First-principles data

rhombohedral BaCs₄F₆ (#167) by r²SCAN shifted to the HSE06 gap -> refractive index n (λ → ∞) 1.51, optical dielectric constant 2.27, real part of the complex refractive index at 589 nm 1.52, long-wavelength refractive-index anisotropy 0.005, birefringence value (Δn) at λ = 589 nm 0.006, Abbe value 77
Cs3RbV2O7 (C2/m) by r²SCAN shifted to the HSE06 gap -> refractive index n (λ → ∞) 1.78, optical dielectric constant 3.17, real part of the complex refractive index at 589 nm 1.81, long-wavelength refractive-index anisotropy 0.087, birefringence value (Δn) at λ = 589 nm 0.092, Abbe value 32
rhombohedral W₃ZrTl₂O₁₂ (#166) by r²SCAN shifted to the HSE06 gap -> refractive index n (λ → ∞) 2.25, optical dielectric constant 5.05, real part of the complex refractive index at 589 nm 2.35, long-wavelength refractive-index anisotropy 0.044, birefringence value (Δn) at λ = 589 nm 0.045, Abbe value 17
Cd2(BO3)(OH)·H2O (P1) by r²SCAN shifted to the HSE06 gap -> refractive index n (λ → ∞) 1.70, optical dielectric constant 2.90, real part of the complex refractive index at 589 nm 1.73, long-wavelength refractive-index anisotropy 0.059, birefringence value (Δn) at λ = 589 nm 0.066, Abbe value 42